Simulation summary

Compound & Symmetry & Method & Result \\
\hline
Cd3S2Te & Imm2, no. 44 & r2SCAN & unit cell volume (12 atoms) 340.0 Å³ \\
Hf2TiS6 (hafnium titanium sulfide) & P-3m1, no. 164 & rev-vdW-DF2 & unit-cell volume (Z = 1) 185.5 Å³ \\
InBiSc2Te6 (indium bismuth scandium telluride) & Pm, no. 6 & PET-MAD-S 1.6+D3(BJ) (machine-learned potential) & unit cell volume 311.0 Å³; number of formula units Z 1 \\
Zn2STe & P3m1 & LDA & volume of the conventional unit cell 91.58 Å³; number of formula units Z 1 \\
Ca5Fe2V3O14 & P1 & PBE+U & unit cell volume (Z = 1) 307.4 Å³ \\
NbS2 (niobium sulfide) & R3m, no. 160 & r2SCAN & unit-cell volume (hexagonal axes) 366.7 Å³; number of formula units Z 6 \\
intermetallic LiYb2Pb & Fm-3m, no. 225 & r2SCAN & cell volume 434.1 Å³; number of atoms in the cell 16; volume per atom 27.13 Å³ \\
Cd3Mg5S5Se3 & Cm, no. 8 & PET-MAD-S 1.6 (machine-learned potential) & unit cell volume 798.0 Å³; number of atoms in the cell 32 \\